First-principles data

DFT-HSE06 run on glassy Si2N2O, europium-on-silicon substitution, site average (remark: this method failed its lab check in oxides; a learned potential made the glass; the carrier often lies away from the defect) finished: (0/-1) thermodynamic transition level above the valence band edge = 1.38 eV, (0/-1) thermodynamic transition level below the conduction band edge = 3.30 eV
r2SCAN+U run on SrCaVP2O8 (P-1, #2) finished: heat of formation = -3.0 eV atom⁻¹
DFT-r2SCAN run on CaBaSi (Pnma, #62) finished: elastic stiffness constant C11 = 60.3 GPa, elastic stiffness constant C12 = 15.8 GPa, elastic stiffness constant C13 = 23.7 GPa, elastic stiffness constant C22 = 62.9 GPa, elastic stiffness constant C23 = 24.9 GPa, elastic stiffness constant C33 = 47.7 GPa
DFT-HSE06 run on CeNaK2Cl6 (P21/c, #14) finished: largest magnitude of the magnetisation integrated over one Ce-centred atomic sphere = 0.98 μ_B
DFT-r2SCAN run on Hf24FeGe15 (Imm2) finished: heat of formation = -0.7 eV atom⁻¹
r2SCAN+rVV10 with HSE06 band edges run on BaB2Se4 (Cccm, #66), beryllium-on-boron substitution, under the most favorable growth conditions for the defect (remark: further charges may be stable) finished: formation energy E_f of the defect with charge 0 for a Fermi level at the top of the valence band = 0.94 eV, formation energy E_f of the defect with charge -1 for a Fermi level at the top of the valence band = 1.49 eV
r2SCAN+rVV10 shifted to the HSE06 gap run on RuCaNa2Cl8 (P2/m, #10) finished: refractive index extrapolated to infinite wavelength = 1.92, optical permittivity ε_opt = 3.68, n(589 nm) = 2.29, Δn(λ → ∞) = 0.102, birefringence at 589 nm = 0.808, threshold energy for direct absorption of 1 per micrometer = 2.05 eV
r2SCAN+rVV10 run on OsTl2Br2Cl4 (C2/m, #12) finished: electron density-of-states effective mass = 6.1 m0, Nc at room temperature = 3.8e+20 per cm³, energy difference from the first conduction band to the next with the same spin = 0.04 eV, hole effective mass mh* = 3.7 m0, hole DOS effective mass = 4.6 m0, NV (300 K) = 2.4e+20 per cm³